Li5InO4 [P2/m] was studied in r2SCAN shifted to the HSE06 gap, where its E<sub>onset</sub> (direct absorption, α = 1/μm) equals 5.21 eV, its calculated absorption threshold measured from the band-gap energy equals 0.22 eV, its E<sub>onset</sub> (direct absorption, α = 10/μm) equals 5.61 eV, its direct absorption coefficient at 589 nm equals 0.00 per μm and its ideal solar cell efficiency η (thickness L = 0.5 μm, direct absorption) equals 0.0 %.

Within r2SCAN meta-GGA, Cu<sub>3</sub>Mg<sub>2</sub>Sc [P4/mmm] is found to have a ρλ along the worst axis of 11.5 ×10⁻¹⁶ Ω m².

Within r2SCAN meta-GGA, In<sub>2</sub>La<sub>2</sub>MgZn [C2/m] is found to have an electronic density of states near the Fermi level (within about 0.4 eV) of 0.826 states/eV per atom.

Within r2SCAN+rVV10, CdHfO<sub>3</sub>·H<sub>2</sub>O [Amm2] is found to have an E<sub>f</sub> of -2.11 eV atom⁻¹.

Ba<sub>2</sub>O<sub>6</sub>SnY [Fm-3m] was studied in r2SCAN meta-GGA, where its site-averaged O spin moment (incl. induced contributions) equals 0.17 Bohr magnetons.

Rh(100)/ZrSi<sub>2</sub>(010) was studied in r2SCAN+rVV10, where its ideal work of separation equals 6.36 J/m², its shortest interfacial contact distance equals 2.38 Å and its Φ(Rh) − Φ(ZrSi<sub>2</sub>) equals -0.247 eV.

B<sub>2</sub>O<sub>4</sub>Sr [P2<sub>1</sub>/c] (300 K) was studied in r2SCAN meta-GGA, where its median mean free path of heat-carrying phonons equals 33 nm, its median velocity of the phonons responsible for heat conduction equals 3.2 km/s and its median relaxation time of heat-carrying phonons equals 11 ps.

K<sub>2</sub>Mg<sub>3</sub>P<sub>4</sub>Si [C222] was studied in r2SCAN meta-GGA, where its electron effective mass for density of states calculations equals 1.2 mₑ, its effective conduction band density of states (300 K) equals 3.2e+19 per cm³, its energy separation to the next conduction band equals 1.07 eV, its valence-band hole effective mass equals 0.88 mₑ, its valence-band density-of-states effective mass equals 1.0 mₑ and its N<sub>v</sub> at 300 K equals 2.5e+19 per cm³.

BiCu<sub>3</sub> [Pm-3m] was studied in r2SCAN meta-GGA, where its imaginary dielectric function ε<sub>2</sub> (interband only) at 0.5 eV equals 28, its imaginary dielectric function ε<sub>2</sub> (interband only) at 0.75 eV equals 23, its imaginary dielectric function ε<sub>2</sub> (interband only) at 1 eV equals 8.4, its imaginary dielectric function ε<sub>2</sub> (interband only) at 1.25 eV equals 6.9, its imaginary dielectric function ε<sub>2</sub> (interband only) at 1.5 eV equals 11 and its imaginary dielectric function ε<sub>2</sub> (interband only) at 2 eV equals 22.

Mn<sub>4</sub>MoNb<sub>5</sub> [P4/mmm] was studied in r2SCAN meta-GGA, where its R(450 nm) equals 62 %, its R(550 nm) equals 63 %, its R(633 nm) equals 64 % and its R(650 nm) equals 64 %.

Within r2SCAN meta-GGA, the Be<sub>2</sub>S<sub>20</sub>Si<sub>9</sub> (110) surface [P-42m] is found to have a surface ionization energy of 6.40 eV.

A neutral Sr vacancy in Sr2InSbO6 [C2/m] (30-atom cell, from the pure elements) was studied in optPBE-vdW (remark: doubtful: it includes the strain energy of another functional's geometry), where its defect formation energy equals 9.35 eV.

Within r2SCAN meta-GGA, Ba<sub>2</sub>CaN<sub>4</sub>W [Fddd] (300 K) is found to have a frequency at which the normalised accumulated lattice thermal conductivity for 100 nm crystallites reaches 90% of 375 cm⁻¹.

Within r2SCAN meta-GGA, RuScZr<sub>2</sub> [P4mm] is found to have a bare conduction-electron plasma energy E<sub>p</sub> of 3.25 eV, an unscreened plasma energy (minimum over polarisation directions) of 2.48 eV, a first (lowest) plasmon energy of 12.59 eV, a localized surface plasmon resonance quality factor −ε<sub>1</sub>/ε<sub>2</sub> at 633 nm of 0.10, an α<sub>s</sub> (opaque sample) of 41 % and a visible light transmission (VLT) through a 10 nm film of 26 %.

Within rev-vdW-DF2, Mo<sub>2</sub>NbSe<sub>2</sub>Te<sub>4</sub> [P3m1] is found to have a cell volume per atom of 24.8 Å³/atom.

In<sub>8</sub>RuY<sub>2</sub> [P4/mmm] was studied in r2SCAN meta-GGA, where its bare conduction-electron plasma energy E<sub>p</sub> equals 4.33 eV, its unscreened plasma energy (minimum over polarisation directions) equals 3.56 eV, its first (lowest) plasmon energy equals 12.38 eV, its localized surface plasmon resonance quality factor −ε<sub>1</sub>/ε<sub>2</sub> at 633 nm equals 0.20, its α<sub>s</sub> (opaque sample) equals 36 % and its visible light transmission (VLT) through a 10 nm film equals 17 %.

Within r2SCAN meta-GGA, Al<sub>2</sub>HfO<sub>5</sub> [Cmcm] is found to have an electron effective mass along a of 0.65 mₑ, a m<sub>e</sub>* along c of 1.1 mₑ and an electron effective mass along b of 1.9 mₑ.

The point defect P<sub>Si</sub> in Se<sub>2</sub>Si [P2<sub>1</sub>/c] (4e (0.36, 0.2, 0.36)) was studied in HSE06 hybrid DFT, where its (+/0) defect level above the top of the valence band equals 1.74 eV, its (+/0) defect level below the bottom of the conduction band equals 1.50 eV, its (0/-) defect level above the top of the valence band equals 1.98 eV and its (0/-) defect level below the bottom of the conduction band equals 1.26 eV.

Within HSE06 hybrid DFT, TiTaW2 [F-43m] is found to have a calculated bandgap energy of 0.00 eV.

Cs<sub>5</sub>IrO<sub>6</sub> [C2/m] was studied in r2SCAN meta-GGA, where its m(Ir) equals 0.76 Bohr magnetons.

Within r2SCAN meta-GGA, AlFeIrTa [F-43m] is found to have a bare conduction-electron plasma energy E<sub>p</sub> of 2.75 eV, a first (lowest) plasmon energy of 19.52 eV, an α<sub>s</sub> (opaque sample) of 51 %, a visible light transmission (VLT) through a 10 nm film of 24 % and an average interband contribution to Im(ε) in the 800–2500 nm range of 24.

Within r2SCAN meta-GGA, AsBiCu<sub>2</sub>O<sub>6</sub> [Pnma] (600 K) is found to have a median heat-carrier speed in the least thermally conductive direction of 1.5 km/s and a median heat-carrier lifetime in the least thermally conductive direction of 5.0 ps.

ClH<sub>2</sub>MgRb [P4/mmm] was studied in r2SCAN meta-GGA, where its highest zone-center phonon frequency of the computed cell equals 981.3 cm⁻¹.

Within r2SCAN meta-GGA, Ce<sub>2</sub>Li<sub>3</sub>PuS<sub>6</sub> [C2/m] is found to have a m(Ce) of 1.00 Bohr magnetons and a m(Pu) of 4.71 Bohr magnetons.

InSe<sub>3</sub> [P1] was studied in r2SCAN+rVV10 shifted to the HSE06 gap, where its calculated absorption threshold measured from the band-gap energy equals 0.23 eV, its E<sub>onset</sub> (direct absorption, α = 10/μm) equals 2.43 eV, its direct absorption coefficient at 589 nm equals 4.8 per μm and its ideal solar cell efficiency η (thickness L = 0.5 μm, direct absorption) equals 24.9 %.

Within r2SCAN meta-GGA, Bi<sub>2</sub>Sc<sub>5</sub>Si<sub>2</sub> [Cmce] is found to have a Fermi-level DOS projected onto Sc 3d orbitals (per eV per Sc atom) of 0.90, a Fermi-level DOS projected onto Si 3p orbitals (per eV per Si atom) of 0.054, a Fermi-level DOS projected onto Bi 6s orbitals (per eV per Bi atom) of 0.005 and a Fermi-level DOS projected onto Bi 6p orbitals (per eV per Bi atom) of 0.058.

GaNi<sub>6</sub>Y<sub>12</sub> [Im-3] was studied in r2SCAN meta-GGA, where its mean atoms-in-molecules (AIM) basin volume for Y equals 20.1 Å3, its mean atoms-in-molecules (AIM) basin volume for Ni equals 25.7 Å3 and its mean atoms-in-molecules (AIM) basin volume for Ga equals 43.1 Å3.

Within DFT-LDA, AlCoCuRu [P4mm] (remark: doubtful: it includes the strain energy of another functional's geometry) is found to have an E<sub>f</sub> of -0.07 eV atom⁻¹.

Nb2WAl3 [R-3m] was studied in r2SCAN meta-GGA, where its calculated bandgap energy equals 0.00 eV.

Within r2SCAN+rVV10, NiBi3Te [P21/m] is found to have an imaginary dielectric function ε<sub>2</sub> (interband only) at 0.5 eV of 42, an imaginary dielectric function ε<sub>2</sub> (interband only) at 0.75 eV of 35, an imaginary dielectric function ε<sub>2</sub> (interband only) at 1 eV of 32, an imaginary dielectric function ε<sub>2</sub> (interband only) at 1.25 eV of 30, an imaginary dielectric function ε<sub>2</sub> (interband only) at 1.5 eV of 28 and an imaginary dielectric function ε<sub>2</sub> (interband only) at 2 eV of 27.

Within r2SCAN+rVV10, NiAl(110)/NbB<sub>2</sub>(10-11) is found to have an ideal work of separation of 2.92 J/m², a shortest interfacial contact distance of 2.02 Å and a Φ(NiAl) − Φ(NbB<sub>2</sub>) of 0.499 eV.

The point defect Zn<sub>i</sub> in TeZn [F-43m] was studied in r2SCAN+rVV10 with HSE06 band edges, where its (2+/+) defect level above the top of the valence band equals 0.97 eV, its (2+/+) defect level below the bottom of the conduction band equals 1.35 eV, its (+/0) defect level above the top of the valence band equals 1.19 eV and its (+/0) defect level below the bottom of the conduction band equals 1.13 eV.